Calculations on hole carriers in Tl$_2$HgSnSe$_4$ (I$\bar{4}$2m, tetragonal) with HSE06+SOC yield a highest power factor over relaxation time (300 K) of 3.4 ×10¹⁰ W/(m K² s), a highest power factor over relaxation time (600 K) of 8.5 ×10¹⁰ W/(m K² s) and a highest power factor over relaxation time (900 K) of 14 ×10¹⁰ W/(m K² s).

With r2SCAN+rVV10, we obtain for Ra2Cu2PaSe5 (C2/m) a mean Bader basin volume (Ra) of 30.2 Å³, a mean Bader basin volume (Cu) of 14.6 Å³, a mean Bader basin volume (Pa) of 21.1 Å³ and a mean Bader basin volume (Se) of 31.6 Å³.

Calculations on LaAg$_2$ (Imma, orthorhombic) with r2SCAN meta-GGA yield a colour CIELAB (L*) of 81, a colour CIELAB (a*) of 0.00, a colour CIELAB (b*) of 9 and a colour CIELAB (C*) of 9.

With r2SCAN+rVV10 with HSE06 band edges, we obtain for R-3 MgPSe3(0001) on P-6m2 InSe(0001) a valence offset (film less substrate) of -0.85 eV and a conduction offset (film less substrate) of 1.05 eV.

With r2SCAN with HSE06 band edges, we obtain for the point defect $\mathrm{N_{O}}$ in CNAS (Ca$_3$Al$_3$NbSi$_2$O$_{14}$) (site 6g at 0.09 0.23 0.76) a transition level above valence band (+3/+2) of 1.09 eV, a transition level below conduction band (+3/+2) of 4.50 eV, a transition level above valence band (0/-1) of 2.23 eV and a transition level below conduction band (0/-1) of 3.36 eV.

Calculations on holes in Sr3SnTe4 (P4/mmm) with HSE06+SOC yield a highest power factor over relaxation time (with a coefficient of at least 100 microvolt per K, 300 K) of 8.7 ×10¹⁰ W/(m K² s) and a highest power factor over relaxation time (with a coefficient of at least 100 microvolt per K, 600 K) of 17 ×10¹⁰ W/(m K² s).

Calculations on InGa$_2$BSb$_4$ (R3m, rhombohedral) with r2SCAN meta-GGA yield a volume of 27.7 Å³/atom.

With HSE06 hybrid DFT, we obtain for EuIr$_2$Si$_2$ (I4/mmm, tetragonal) a net moment of 1.40 μB/atom.